Computed values

Cd1 Cu2 Se3 Si1 Te1 in Cm, #8, Cu-site Cr; r2SCAN with HSE06 band edges; no. of unpaired e⁻ (charge +1) 4; no. of unpaired e⁻ (charge 0) 5
Al1 In2 in C2/c, #15; r²SCAN; optical absorption per unit volume of a small spherical particle in water between 400 and 700 nm 3.5 μm²/μm³; optical absorption per unit volume of a small spherical particle in water between 700 and 1350 nm 0.98 μm²/μm³
Cu2 Ge1 Hg1 S1 Se3 in Cm, #8, conduction electrons; r2SCAN + SOC (remark: The undoped crystal's own electrons and holes change the coefficient by 10 μV/K or more up to 10¹⁸ per cm³ at 300 K, up to 10¹⁹ at 600 K and up to 10¹⁹ at 900 K, and the second set's often at heavier doping and lower temperature too. Those values hang on the gap, and on giving electrons and holes the same relaxation time. r2SCAN usually makes a gap too narrow. HSE06 gives these bands a gap of 0.58 eV); Seebeck coefficient at 300 K and a carrier concentration of 1e+18 cm⁻³ -95 uV/K; Seebeck coefficient at 300 K and a carrier concentration of 1e+19 cm⁻³ -58 uV/K; Seebeck coefficient at 300 K and a carrier concentration of 1e+20 cm⁻³ -54 uV/K
YMg2Si2 in I4/mmm; r²SCAN; C$_{11}$ 124 GPa; C$_{12}$ 46.7 GPa; C$_{13}$ 43.7 GPa; C$_{33}$ 146 GPa; C$_{44}$ 28.9 GPa; C$_{66}$ 49.2 GPa